formula & symmetry & system & theory & tensile surface stress averaged over directions [N/m] \\
\hline
C3H9AsN6O4 & P-1 & (1-11) surface, ending in H over O & r²SCAN+rVV10 & 0.0 \\
rhombohedral Ba$_3$SrBiO$_6$(10$\bar{1}$1) surface & R$\bar{3}$ & terminated by a half layer of Bi over O and BaO & r²SCAN & 0.0 \\
orthorhombic Ca$_3$Al$_2$Si$_2$(013) surface & Immm & terminated by Ca over Al & r²SCAN & 0.1 \\
tetragonal Cu$_2$ZnGaTe$_4$(101) surface & I$\bar{4}$2m & terminated by a half layer of Zn over Te & r²SCAN+rVV10 & 0.5 \\
ErTiSi & P4/nmm & (100) surface, ending in ErTiSi over ErTiSi & r²SCAN & 1.4 \\
Mo5Ge3 & I4/mcm & (101) surface, ending in Mo over Ge & r²SCAN & 2.9 \\
monoclinic AgNb$_2$PS$_{10}$(110) surface & C2/c & terminated by S over AgS$_3$, P, Ag and S & r²SCAN+rVV10 & -0.1 \\
NbO2 & I41/amd & (101) surface, ending in O over NbO & r²SCAN & -1.1 \\
monoclinic C$_{16}$H$_{12}$N$_2$O$_5$Pb(021) surface & C2/c & terminated by H (out of PbOH$_2$) over H (out of CH), CH (out of C$_2$H$_4$), C (out of C$_2$O), a half layer of C, CH, H, CO (out of C$_2$O), CH$_3$ (out of C$_2$H$_4$), C, CH, C (out of CH), C$_2$N, PbOH (out of PbOH$_2$) and N & r²SCAN+rVV10 & 0.1 \\
tetragonal YAgSe$_2$(100) surface & P$\bar{4}$2$_1$m & terminated by Se over YAg & r²SCAN & 0.7 \\